DFT results

| formula | symmetry | system | functional | tuned fraction of short-range exact exchange [%] | Wannier function spread (tuning orbital) [Å²] |
|---|---|---|---|---|---|
| BiMgZnInO6 | R3 | - | an optimally tuned hybrid (PBE-based) | 22.5 | 1.03 |
| trigonal Ag3AsO4 | P-3m1, no. 164 | permittivity: HSE06 | an optimally tuned hybrid (PBE-based, from HSE06's permittivity) | 36.6 | 1.15 |
| tetragonal MgAg2GeS4 | I-4, no. 82 | - | an optimally tuned hybrid (PBE-based) | 29.4 | 2.07 |
| monoclinic YTa3O9 (yttrium tantalum oxide) | P2_1, no. 4 | - | an optimally tuned hybrid (PBE-based) | 23.1 | 1.16 |
| CaGa2O4 | P21/c | - | an optimally tuned hybrid (PBE-based) | 28.8 | 1.05 |
| tetragonal Zn3BeAl8O16 (zinc beryllium aluminum oxide) | P-4m2, no. 115 | - | an optimally tuned hybrid (PBE-based) | 35.2 | 0.84 |
| rhombohedral ordered Hg0.5Cd0.5Br2 | R-3m, no. 166 | - | an optimally tuned hybrid (PBE-based) | 33.1 | 2.94 |